{"compound": "LuSc3O6", "space_group": "R-3", "method": "DFT (r2SCAN)", "unit cell volume (hexagonal axes, Z = 6) [Å³]": 750.0, "volume per atom [Å³]": 12.50}
{"compound": "SiO2", "space_group": "Fd-3m", "method": "DFT-PBEsol", "unit cell volume (24 atoms) [Å³]": 417.5}
{"compound": "monoclinic Mg2Pb4TeSSe4", "space_group": "C2/m", "method": "DFT (LDA)", "unit cell volume [Å³]": 607.8, "number of atoms in the cell": 24, "volume per atom [Å³]": 25.32}
{"compound": "HgZn3S3Te", "space_group": "P3m1", "method": "DFT (r2SCAN)", "unit cell volume [Å³]": 186.6, "number of formula units Z": 1}
{"compound": "tetragonal CuHgMnSnSe4", "space_group": "I-4", "method": "r2SCAN+rVV10", "unit cell volume [Å³]": 417.9, "number of formula units Z": 2}
{"compound": "trigonal InGa2N3", "space_group": "P3m1", "method": "DFT-PBEsol", "unit cell volume (12 atoms) [Å³]": 152.4}
{"compound": "tetragonal CsFe2PTe", "space_group": "I4mm", "method": "DFT (r2SCAN)", "unit cell volume [Å³]": 257.1, "number of formula units Z": 2, "volume per atom [Å³]": 25.71}
{"compound": "In6AlGa3P10", "space_group": "C2", "method": "DFT-PBEsol", "remark": "doubtful: it relaxed to a cell whose proportions differ from the given one's by over 8%", "unit cell volume [Å³]": 929.8, "number of atoms in the cell": 40}
{"compound": "tetragonal Hg4SeTe3", "space_group": "I-42m", "method": "DFT (LDA)", "unit cell volume (16 atoms) [Å³]": 514.9}
{"compound": "BaTiN2", "space_group": "P3121", "method": "DFT (r2SCAN)", "unit cell volume (Z = 3) [Å³]": 214.4}
{"compound": "monoclinic V10Mn", "space_group": "C2/m", "method": "MACE-MPA-0 (machine-learned potential)", "unit cell volume (22 atoms) [Å³]": 286.1}
{"compound": "trigonal MgCdZnSe3", "space_group": "P3m1", "method": "DFT-PBEsol", "unit cell volume [Å³]": 153.3, "number of atoms in the cell": 6}
{"compound": "Cd2V2O7", "space_group": "C2/m", "method": "DFT (r2SCAN)", "unit cell volume (22 atoms) [Å³]": 309.3, "volume per atom [Å³]": 14.06}
{"compound": "monoclinic SbAsF6", "space_group": "Pm", "method": "PET-MAD-S 1.6+D3(BJ) (machine-learned potential)", "remark": "doubtful: it relaxed to a cell whose proportions differ from the given one's by over 8%", "unit cell volume (8 atoms) [Å³]": 127.2}
{"compound": "Bi4Se4IBr3", "space_group": "Pm", "method": "DFT (r2SCAN)", "unit cell volume [Å³]": 392.8, "number of formula units Z": 1}
{"compound": "B1 KBr", "method": "r2SCAN+D4", "unit cell volume (8 atoms) [Å³]": 284.9}
{"compound": "Bi3As5Se12", "space_group": "Pm", "method": "hybrid DFT (HSE06)", "unit cell volume (Z = 1) [Å³]": 573.7}
{"compound": "monoclinic GaVO4", "space_group": "P2/c", "method": "DFT (r2SCAN)", "unit cell volume [Å³]": 116.0, "number of atoms in the cell": 12, "volume per atom [Å³]": 9.668}
{"compound": "Hf2ZrSnSe8", "space_group": "R3m", "method": "SevenNet-l3i5 (machine-learned potential)", "unit cell volume (hexagonal axes, Z = 3) [Å³]": 887.1}
{"compound": "trigonal ZnScO", "space_group": "P-3", "method": "DFT (r2SCAN)", "unit cell volume [Å³]": 995.0, "number of formula units Z": 24}
{"compound": "Cr3Si-type Nb3Si", "method": "DFT (r2SCAN)", "unit cell volume [Å³]": 132.3, "number of atoms in the cell": 8}
{"compound": "Sc2Ir6B", "space_group": "Fm-3m", "method": "DFT (r2SCAN)", "unit cell volume [Å³]": 514.1, "number of atoms in the cell": 36, "volume per atom [Å³]": 14.28}
{"compound": "rhombohedral ZnTe", "space_group": "R3m", "method": "DFT (r2SCAN)", "unit cell volume (hexagonal axes) [Å³]": 169.5, "number of formula units Z": 3}
{"compound": "Nb2AsP", "space_group": "P-6m2", "method": "DFT-PBEsol", "unit cell volume [Å³]": 65.30, "number of atoms in the cell": 4, "volume per atom [Å³]": 16.32}